Compound & Symmetry & Functional & Result \\
\hline
HfTiPb$_{2}$O$_{6}$ & I4mm, no. 107 & MACE-MPA-0 (machine-learned potential) & unit-cell volume 275.0 Å³; number of formula units Z 2 \\
InCd$_{3}$Ga$_{2}$Zr$_{10}$ & Fmm2, no. 42 & DFT (PBEsol) & unit cell volume 1324 Å³; number of formula units Z 4 \\
CaSrTe$_{4}$ & P4/nbm, no. 125 & HSE06 hybrid DFT & cell volume (12 atoms) 397.2 Å³ \\
W$_{3}$Ta & Immm, no. 71 & r2SCAN+rVV10+SOC & unit cell volume (Z = 2) 129.7 Å³ \\
Ga$_{2}$AlInP$_{4}$ & Amm2 & r2SCANh & volume of the unit cell 343.8 Å³; number of formula units Z 2; volume per atom 21.49 Å³ \\
BiYI$_{6}$ & P312, no. 149 & r2SCAN+D4 & conventional cell volume (16 atoms) 702.4 Å³ \\
Cd$_{3}$S$_{2}$Se & Cmc2$_{1}$, no. 36 & r2SCAN+SOC & unit-cell volume 635.4 Å³; number of atoms in the cell 24; volume per atom 26.47 Å³ \\
WCrSi2 & P4mm & r2SCAN meta-GGA & unit-cell volume (Z = 1) 51.20 Å³; volume per atom 12.80 Å³ \\
Mg2FeWO6 & R3 & DFT (PBE) & volume of the conventional unit cell (hexagonal axes, Z = 3) 324.9 Å³ \\
L12 Pt$_{3}$Y & - & rVV10 & unit cell volume (Z = 1) 72.40 Å³ \\
W$_{7}$Zr$_{24}$NiN$_{48}$ & Cm, no. 8 & r2SCAN meta-GGA & volume of the conventional unit cell 1987 Å³; number of formula units Z 2 \\
Al$_{3}$AgSr$_{2}$ & Cm, no. 8 & r2SCAN meta-GGA & conventional cell volume (12 atoms) 303.4 Å³ \\
Ge$_{2}$ZrNbO$_{6}$ & Pmm2, no. 25 & SevenNet-l3i5 (machine-learned potential) & cell volume (Z = 1) 144.2 Å³; volume per atom 14.42 Å³ \\
magnesium plumbide & Fm$\bar{3}$m, no. 225 & PET-OMAD-S (machine-learned potential) & unit-cell volume (Z = 4) 318.1 Å³ \\
Ga2Al2PN3 & P3m1 & r2SCAN meta-GGA & unit cell volume 104.3 Å³; number of atoms in the cell 8; volume per atom 13.04 Å³ \\
ZnNaKAs$_{2}$O$_{7}$ & P2$_{1}$/c, no. 14 & r2SCAN meta-GGA & unit cell volume 736.3 Å³; number of formula units Z 4; volume per atom 15.34 Å³ \\
Rb4Br3Cl & Im-3m & DFT (PBEsol) & cell volume V 524.1 Å³; number of formula units Z 2 \\
InGaAlBP4 & I-4 & DFT (PBEsol) & conventional cell volume (16 atoms) 300.7 Å³; volume per atom 18.79 Å³ \\
CuAg$_{6}$ & C2/m, no. 12 & PET-MAD-S 1.6 (machine-learned potential) & conventional cell volume 232.7 Å³; number of formula units Z 2 \\
ZrHfN$_{2}$ & P4/nmm, no. 129 & MACE-MPA-0 (machine-learned potential) & conventional cell volume (8 atoms) 95.65 Å³ \\
Pb$_{8}$PdAg & C222, no. 21 & r2SCAN meta-GGA & unit cell volume (20 atoms) 570.7 Å³ \\
BST50 & Cm, no. 8 & AM05 & conventional cell volume 247.4 Å³; number of atoms in the cell 20 \\
Co$_{3}$Ti$_{3}$SiGe$_{2}$ & P$\bar{6}$, no. 174 & DFT-LDA & volume of the conventional unit cell 115.1 Å³; number of formula units Z 1 \\
RuCoAl2 & I4/mmm & MACE-MPA-0 (machine-learned potential) & cell volume 202.5 Å³; number of atoms in the cell 16; volume per atom 12.66 Å³ \\
CdMgZn2S4 & P3m1 & revPBE & cell volume 186.5 Å³; number of formula units Z 1 \\
Hg$_{4}$BeS$_{5}$ & I$\bar{4}$, no. 82 & r2SCAN meta-GGA & unit cell volume 461.1 Å³; number of atoms in the cell 20; volume per atom 23.06 Å³ \\
Al$_{2}$LaBaGe$_{2}$ & P$\bar{3}$m1, no. 164 & PET-OMAD-S (machine-learned potential) & cell volume 151.4 Å³; number of atoms in the cell 6; volume per atom 25.23 Å³ \\
Cu2Te2Se5 & C2/m & r2SCAN+rVV10 & unit cell volume 454.7 Å³; number of atoms in the cell 18 \\
NaCuHgSnSe4 & I-4 & PET-MAD-S 1.6 (machine-learned potential) & volume of the unit cell (16 atoms) 439.3 Å³; volume per atom 27.46 Å³ \\
HfTiZr$_{2}$N$_{4}$ & P3m1, no. 156 & r2SCAN meta-GGA & volume of the unit cell 90.66 Å³; number of atoms in the cell 8 \\
Cd$_{2}$CaSb$_{2}$ & P$\bar{3}$m1, no. 164 & DFT (PBE) & conventional cell volume 146.5 Å³; number of atoms in the cell 5 \\
Ga$_{3}$AlN$_{4}$ & Pm$\bar{3}$m, no. 221 & DFT-LDA & cell volume (8 atoms) 71.39 Å³; volume per atom 8.924 Å³ \\